{"formula": "P-3m1 calcium hydroxide (0001)/Fm-3m platinum (111), which rearranged", "xc": "r2SCAN+rVV10", "remark": "this method missed its lab check", "bulk static dielectric constant of the film material along the film normal": 4.34, "electronic contribution to the film material's bulk dielectric constant along the normal": 2.49}
{"formula": "Nb2Ni4Zn3", "sg": "P-3m1", "xc": "r2SCAN", "reflectivity at 450 nm [%]": 55, "reflectivity at 550 nm [%]": 53, "reflectivity at 633 nm [%]": 54, "reflectivity at 650 nm [%]": 54}
{"formula": "CdAs2", "sg": "P21/c", "case": "(010) surface, 8.0 Å film", "xc": "PBEsol", "surface energy [J m-2]": 0.42}
{"formula": "Tl4UO2(CO3)3", "sg": "C2/c", "xc": "r2SCAN", "principal EFG component Vzz at the U site [×10²¹ V/m²]": 92.3, "quadrupole asymmetry parameter for uranium": 0.04}
{"formula": "RbKHgO2", "sg": "I4mm, No. 107", "xc": "r2SCAN", "energy above the convex hull [meV per atom]": 10, "cohesive energy (E_coh) [eV/atom]": 2.71, "crystallographic density Dx [g/cm3]": 5.18, "ΔHf (incl. SOC) [eV/atom]": -1.181}
{"formula": "MnFeZn", "sg": "I4mm", "xc": "r2SCAN", "interband part of Im ε(ω) at a photon energy of 3 eV": 11, "interband part of Im ε(ω) at a photon energy of 5 eV": 6.4}
{"formula": "CoV", "sg": "Pm-3m, No. 221", "case": "Co-site Al, 1 out of 16", "xc": "PBEsol", "substitutional energy [eV]": 0.18}
{"formula": "TiPd8Sb2", "sg": "C2/m, No. 12", "case": "121Sb nuclear gamma resonance (NGR) spectrum", "xc": "r2SCAN", "isomeric shift of Sb referred to InSb [mm/s]": 1.00, "Mössbauer quadrupole coupling of antimony [mm/s]": 3.21, "principal EFG component Vzz at the Sb site [×10²¹ V/m²]": -7.32, "quadrupole asymmetry parameter for antimony": 0.48}
{"formula": "Y4Au4SiGe3", "sg": "Cm", "case": "-2.4% biaxial strain in the (010) plane", "xc": "r2SCAN", "calculated band gap [eV]": 0.00}
{"formula": "Zr2ZnGa2", "sg": "P4/mbm", "case": "(100) surface", "xc": "r2SCAN", "surface energy [J m-2]": 1.65}
{"formula": "Mg2PdF8", "sg": "C2/m, No. 12", "case": "for T = 600 K", "xc": "r2SCAN", "heat-carrier mean free path (median) [nm]": 10, "median vg (heat carriers) [km s⁻¹]": 2.7, "median phonon lifetime (heat-carrying modes) [ps]": 3.4}
{"formula": "TbIr2Si2", "sg": "P4/nmm", "xc": "r2SCAN", "interband part of Im ε(ω) at a photon energy of 0.5 eV": 41, "interband part of Im ε(ω) at a photon energy of 0.75 eV": 32, "interband part of Im ε(ω) at a photon energy of 1 eV": 38, "interband part of Im ε(ω) at a photon energy of 1.25 eV": 27, "interband part of Im ε(ω) at a photon energy of 1.5 eV": 17, "interband part of Im ε(ω) at a photon energy of 2 eV": 16}
{"formula": "C4H7N3O5S", "sg": "Cc, No. 9", "xc": "r2SCAN+rVV10", "electron effective mass m* [m₀]": 15.00}
{"formula": "cubic double perovskite Sr2MgTeO6", "case": "electron carriers", "xc": "HSE06 + SOC", "thermoelectric power at 300 K and a carrier density of 1e+18 cm⁻³ [μV K⁻¹]": -370, "thermoelectric power at 300 K and a carrier density of 1e+19 cm⁻³ [μV K⁻¹]": -183, "thermoelectric power at 300 K and a carrier density of 1e+20 cm⁻³ [μV K⁻¹]": -54}
{"formula": "Cd2Hg4S3Se3", "sg": "Cm, No. 8", "xc": "AM05", "enthalpy of formation [eV/atom]": -0.38}
{"formula": "CaCuMnTe3", "sg": "P21/m, No. 11", "xc": "r2SCAN+rVV10", "C11 [GPa]": 44.7, "C12 [GPa]": 37.0, "C13 [GPa]": 31.4, "C22 [GPa]": 82.9, "C23 [GPa]": 31.0, "C33 [GPa]": 47.9}